First-principles data

When cubic double perovskite Sr₂CrSbO₆ is calculated with GGA-PBE, the cell volume is 504.4 Å³ and the number of atoms in the cell is 40.